1. InAlSe3 [P61, hexagonal]: r2SCAN+rVV10 volume of the conventional unit cell (30 atoms) 797.1 Å³
2. GaB4N5 [R3m, rhombohedral]: DFT (PBEsol) volume of the conventional unit cell (hexagonal axes, Z = 3) 206.2 Å³
3. Cs2AgNbS4 [Fddd, orthorhombic]: DFT (PBEsol) volume of the conventional unit cell 2009 Å³, number of formula units Z 8, volume per atom 31.39 Å³
4. Cs2ScAlF4Cl4 [I4/mmm, tetragonal]: PET-MAD-S 1.6 (machine-learned potential) volume of the conventional unit cell (Z = 2) 539.7 Å³, volume per atom 22.49 Å³